formula; symmetry; case; method; remark; result
calcium magnesium arsenide Ca2MgAs2; Cmc21; H at an interstitial site, under the most favorable growth conditions for the defect; r2SCAN+rVV10 with HSE06 band edges; -; "formation energy with Fermi level at valence band top (charge +1) 0.63 eV; formation energy with Fermi level at valence band top (charge -1) 2.31 eV"
calcium indium phosphide Ca3InP3; Pnma; P self-interstitial, under the most favorable growth conditions for the defect; r2SCAN with HSE06 band edges; further charges may be stable; formation energy with Fermi level at valence band top (charge -3) 7.11 eV
MgCd4Te5; I-4m2; Li on Cd's site, site 4e at 0 0 0.2, in the growth that favours it most; r2SCAN+rVV10 with HSE06 band edges; -; "formation energy with Fermi level at valence band top (charge +1) 1.32 eV; formation energy with Fermi level at valence band top (charge 0) 1.07 eV; formation energy with Fermi level at valence band top (charge -1) 1.15 eV"
indium gallium selenide InGa3Se4; P63mc; missing Ga atom, 2a site at x = 0, y = 0, z = 0.08, growth conditions giving the lowest defect formation energy; r2SCAN+rVV10 with HSE06 band edges; -; "formation energy with Fermi level at valence band top (charge 0) 1.67 eV; formation energy with Fermi level at valence band top (charge -1) 1.73 eV"
CsSbH2Cl8; P-1; W on Sb's site, in equilibrium with the phases into which the crystal would decompose; r2SCAN+rVV10 with HSE06 band edges; further charges may be stable; "formation energy with Fermi level at valence band top (charge +1) -1.69 eV; formation energy with Fermi level at valence band top (charge 0) 0.12 eV"
dialuminum triselenide; Cc; Se on the Al site, 4a site at x = 0.03, y = 0.25, z = 0.5, growth conditions giving the lowest defect formation energy; r2SCAN+rVV10 with HSE06 band edges; -; "formation energy with Fermi level at valence band top (charge +3) 0.62 eV; formation energy with Fermi level at valence band top (charge +1) 0.78 eV; formation energy with Fermi level at valence band top (charge 0) 1.31 eV; formation energy with Fermi level at valence band top (charge -1) 2.35 eV; formation energy with Fermi level at valence band top (charge -2) 4.37 eV; formation energy with Fermi level at valence band top (charge -3) 6.68 eV"
CdBeGe2P4; I-4; Pm-for-Cd substitution, under the most favorable growth conditions for the defect; r2SCAN with HSE06 band edges; -; "formation energy with Fermi level at valence band top (charge +1) 1.72 eV; formation energy with Fermi level at valence band top (charge 0) 3.22 eV; formation energy with Fermi level at valence band top (charge -1) 4.25 eV; formation energy with Fermi level at valence band top (charge -2) 6.45 eV"
delafossite ScAgO2; -; Ag on the Sc site, equilibrated with the crystal's decomposition phases; r2SCAN with HSE06 band edges; -; "formation energy with Fermi level at valence band top (charge -1) 2.75 eV; formation energy with Fermi level at valence band top (charge -2) 4.69 eV"
Zn2Sn2As3N; C2; interstitial H, in the growth that favours it most; r2SCAN with HSE06 band edges; -; formation energy with Fermi level at valence band top (charge 0) 0.47 eV
stannite-type CZSiS; -; Al-for-Si substitution, under the most favorable growth conditions for the defect; r2SCAN with HSE06 band edges; -; "formation energy with Fermi level at valence band top (charge 0) 1.04 eV; formation energy with Fermi level at valence band top (charge -1) 1.19 eV"
hafnium(IV) sulfide; R-3m; F-for-S substitution, under the most favorable growth conditions for the defect; r2SCAN+rVV10 with HSE06 band edges; -; "formation energy with Fermi level at valence band top (charge +1) -0.79 eV; formation energy with Fermi level at valence band top (charge 0) 0.97 eV"
Bi3InO6; R-3; Cl on O's site, site 18f at 0.06 0.2 0.39, in the growth that favours it most; r2SCAN with HSE06 band edges; further charges may be stable; "formation energy with Fermi level at valence band top (charge +1) -0.23 eV; formation energy with Fermi level at valence band top (charge -1) 4.86 eV"
CaMgP2O7; P-1; Al on Mg's site, in the growth that favours it most; r2SCAN with HSE06 band edges; further charges may be stable; "formation energy with Fermi level at valence band top (charge +1) -2.76 eV; formation energy with Fermi level at valence band top (charge -1) 9.99 eV"
CuSrSeF; P4/nmm; F on the Se site, under the most favorable growth conditions for the defect; r2SCAN with HSE06 band edges; -; "formation energy with Fermi level at valence band top (charge +1) 1.38 eV; formation energy with Fermi level at valence band top (charge -1) 3.48 eV"
strontium copper zinc oxide Sr9Cu2Zn4O14; C2/m; La-for-Sr substitution, 4i, frac. coords. 0.19 0 0.73, growth conditions minimizing the defect's E_form; r2SCAN with HSE06 band edges; -; "formation energy with Fermi level at valence band top (charge +1) -1.49 eV; formation energy with Fermi level at valence band top (charge -1) 4.98 eV"
Ba2SiSe4; P21/m; Si on Se's site, site 2e at 0.59 0.25 0.36, in the growth that favours it most; r2SCAN+rVV10 with HSE06 band edges; -; "formation energy with Fermi level at valence band top (charge +2) 1.07 eV; formation energy with Fermi level at valence band top (charge +1) 1.57 eV; formation energy with Fermi level at valence band top (charge 0) 2.92 eV; formation energy with Fermi level at valence band top (charge -1) 4.77 eV; formation energy with Fermi level at valence band top (charge -2) 7.28 eV"